Crystal  Symmetry  System  Method  Remark  Result
Ba3Ga4Pb2 intermetallic  No. 12  -  r2SCAN meta-GGA  -  calculated band gap 0.0 eV
Ag2Al2Se3Te  C2  -3% biaxial strain in the (001) plane  DFT (PBEsol)  -  energy relative to the unstrained cell 9.848 meV/atom; mean in-plane stress, positive in tension -2.042 GPa
barium magnesium fluoride Ba2MgF6  No. 14  -  r2SCAN meta-GGA  -  energy above hull 51 meV/atom; cohesive energy 5.25 eV/atom; density 4.48 g/cm³
BS2  P21/c  -  r²SCAN+rVV10 and r²SCAN  -  strongest infrared line 840 cm-1; strongest infrared line's intensity 661 km/mol; total infrared intensity 873 km/mol; highest polar longitudinal frequency 1017 cm-1
Li4Yb(BO3)2  No. 58  -  r2SCAN meta-GGA  -  electrons per atom (filled shells, O 2p) 5.1; band centre from the Fermi level (filled shells, O 2p) -7.63 eV
TaGe2  I4/mcm  -  HSE06 hybrid DFT  doubtful: it includes the strain energy of another functional's geometry  formation energy 0.0 eV/atom
monolayer MoS2 on IrTe2  -  -  r²SCAN+rVV10  -  work function of the contact 5.10 eV
ullmannite-type IrBiTe  -  -  DFT (PBEsol)  without LO-TO splitting  highest zone-center phonon 187 cm-1
NbNi4Al intermetallic  No. 12  -  r2SCAN meta-GGA  -  wavelength (dip in reflectance) 670 nm; reflectance (dip in reflectance) 46 %
gallium aluminum phosphide GaAl2P3  No. 9  -  r²SCANh  -  magnetic moment 0.0 μB/atom
potassium strontium niobium phosphide K5SrNbP4  No. 9  -  r²SCAN+rVV10 shifted to the HSE06 gap  -  refractive index at 589 nm (along b) 2.97; refractive index at 589 nm (at 23° from c) 3.05; refractive index at 589 nm (at 20° from a) 3.07
La4RuIr intermetallic  No. 15  -  r2SCAN meta-GGA  -  reflectance (450 nm) 46 %; reflectance (550 nm) 48 %; reflectance (633 nm) 49 %; reflectance (650 nm) 51 %
lanthanum gold nitride La2AuN  No. 62  -  r²SCAN+rVV10  -  volume 25 Å³/atom
Cd4AsTe2I  No. 121  -  r²SCAN+rVV10  -  gap slope with pressure 62.6 meV/GPa; calculated gap slope with log volume -2.44 eV; calculated least direct gap slope with log volume -2.44 eV; hydrostatic bulk modulus 39.0 GPa
TaPd9Zn2 intermetallic  No. 123  neutral Pd vacancy (V_Pd) (site 4 of 4), pure-element reservoirs, 48-atom supercell  SevenNet-0 (machine-learned potential)  -  formation energy 1.4 eV
zincblende beryllium monosulfide  No. 216  under biaxial strain of +2% in the (110) plane  GW (G0W0@PBEsol)  -  calculated smallest direct gap 6.647 eV
copper platinum sulfide CuPt2S4  No. 10  substitutional Br impurity at the S site (Br_S), 2m site at (0.25, 0, 0.76)  r²SCAN with HSE06 band edges  -  unpaired electrons (charge +1) 0.00; unpaired electrons (charge 0) 1
Ta2MoAlN2  P4/nmm  -  OFR2  -  volume 12 Å³/atom
CaSc2O4  C2/m  -  HSE06 hybrid DFT  -  calculated band gap 3.3 eV
VTaSiC3  P3m1  +1% uniaxial strain along [1-100]  r2SCAN meta-GGA  -  volume 12 Å³/atom
VW2 intermetallic  No. 139  -  r2SCAN meta-GGA  -  field gradient Vzz (V) 0.28 ×10²¹ V/m²; field gradient's asymmetry (V) 0.00; quadrupole coupling size (V) 0.356 MHz; highest NQR line (V) 0.076 MHz; field gradient Vzz (W) -1.12 ×10²¹ V/m²; field gradient's asymmetry (W) 0.00
ordered Hf0.25Zr0.25Ti0.5N  No. 10  -  r2SCAN meta-GGA  -  interband ε2 (3 eV) 2.0; interband ε2 (5 eV) 5.2
RhTeCl  No. 12  T/K = 300  r²SCAN+rVV10  -  frequency below which heat is carried in 100 nm grains (50%) 63 cm-1; frequency below which heat is carried in 100 nm grains (90%) 111 cm-1
hafnium niobium telluride HfNbTe4  No. 164  -  r²SCAN+rVV10  -  calculated band gap 0.0 eV
In2AlGaSe4  C2  -  GAM  doubtful: it relaxed to a cell whose proportions differ from the given one's by over 8%  volume 33 Å³/atom
hafnium diphosphate  No. 4  -  r2SCAN meta-GGA  -  shear modulus 37 GPa; Young's modulus 94 GPa
Pt3Zn5  Cmmm  -  r2SCAN meta-GGA  -  reflectance (450 nm) 48 %; reflectance (550 nm) 55 %; reflectance (633 nm) 63 %; reflectance (650 nm) 64 %
SrCaTi2SnO8  No. 8  -  rigid-ion Morse (force field)  -  highest zone-centre vibration of the computed cell 790.6 cm⁻¹
La2RhIn4Ge2  I4/mmm  -  DFT (PBEsol)  -  bulk modulus 77 GPa
NbW intermetallic  No. 227  -2% uniaxial deformation along [001]  HSE06 hybrid DFT  -  volume 16 Å³/atom
amorphous Na34Al31Si20Mg15 oxide  -  -  r²SCAN+rVV10  a learned potential made the glass  density 2.58 g/cm³
cesium bismuth telluride Cs3BiTe3  No. 198  temperature: 300  Boltzmann equation in r²SCAN+rVV10  -  mean lattice thermal conductivity in r2SCAN with dispersion forces at 300 K 0.18 W/(m K); lattice thermal conductivity in its worst direction at 300 K by the Boltzmann equation in r2SCAN 0.18 W/(m K); ratio of the best direction's lattice thermal conductivity to the worst's at 300 K by the Boltzmann equation in r2SCAN 1.00; mean width of the phonons, as a share of their frequency, at 300 K by the Boltzmann equation in r2SCAN 5.60 %; share of the lattice thermal conductivity that is tunnelling between modes at 300 K by the Boltzmann equation in r2SCAN 47.00 %